Computed values

Q: What does MACE-MPA-0 (machine-learned potential) give for monoclinic BaSrZnAsSb (Pm)?
A: The arithmetic mean of the Voigt and Reuss shear moduli is 14.63 GPa, the Hill-averaged Young's modulus is 37.68 GPa, the frequency of the highest optical mode at Γ in the computed cell is 240.3 cm-1, the ΔE_mix vs. P21/m Ba2ZnAsSb and P21/m Sr2ZnAsSb is 4.023 meV per atom, the VRH Poisson's ratio is 0.287 and the polycrystalline longitudinal sound velocity is 3.198 km/s.

Q: What does DFT-PBEsol give for Se_Te (site 3 of 3) in monoclinic HfSnS2Te2 (Cm) (1 of 12 replaced)?
A: The density of states N(E) averaged over approximately EF ± 0.4 eV is 0.302 states/eV per atom.

Task: estimate the DFT (r2SCAN) result for Ba2Au2In (C2/c).
Answer: mass density 8.49 g/cm3, energy relative to competing phases 28 meV per atom, cohesion energy 3.39 eV atom⁻¹ and total density of states (TDOS) at EF 0.62 per eV per atom

Q: What does BEEF-vdW give for a film, in (10-10) orientation, of VNi3 (~8 Å thick)?
A: The vacuum work function is 4.90 eV.

Q: What does DFT (r2SCAN) give for cubic Dy4Pd3AgBi4 (P-43m)?
A: The formation energy from the elements is -0.90 eV atom⁻¹.

Task: estimate the DFT (r2SCAN) result for Au3Ge2Sb2 (P-1).
Answer: magnitude of the Sb quadrupole coupling constant 118 MHz and highest NQR transition frequency for Sb 35.3 MHz

Task: estimate the DFT (r2SCAN) result for orthorhombic TlCuNpS3 (Cmcm).
Answer: formation energy from the elements -1.23 eV atom⁻¹

Measurements on NaBr (Fm-3m) find a C44 of 9.7 GPa (rock-salt, single crystal, 293 K).
Q: What does DFT-PBE give for NaCl-type sodium bromide?
A: The C33 is 38.7 GPa, the C44 is 9.6 GPa and the C66 is 9.6 GPa.

Task: estimate the DFT (r2SCAN) result for trigonal KNaThF6 (P-3).
Answer: conduction-band Fröhlich electron–phonon coupling constant 17.3, Fröhlich coupling constant α for holes 20.9 and mean LO phonon frequency ωLO 48 meV

Task: estimate the r2SCAN shifted to the HSE06 gap result for tetragonal K2ZnHfO4 (I-4).
Answer: index of refraction at 589 nm for light polarized perpendicular to the c-axis 1.76 and n (E ∥ c, λ = 589 nm) 1.73

Q: What does hybrid DFT (HSE06) give for Ba2Lu2O5 (P4/mmm)?
A: The calculated Eg is 3.43 eV.

Q: What does DFT (r2SCAN) give for tetragonal Hf3Pt5 (P4/mmm)?
A: The ħω_p (intraband, unscreened) is 4.73 eV, the minimum Drude plasma frequency over polarization directions is 3.83 eV, the lowest-energy plasmon is 12.10 eV, the solar absorptance αs (opaque) is 51 %, the daylight transmission at 10 nm thickness is 38 % and the hyperbolic bandwidth is 0.00 eV.